Q: What does r2SCAN give for betaII-Li3VO4?
A: The frequency of the strongest IR mode is 796 cm^-1, the infrared intensity IIR of the strongest IR-active phonon is 889 km/mol, the summed IR intensity ΣI_IR is 4747 km/mol and the frequency of the highest polar LO mode is 940 cm^-1.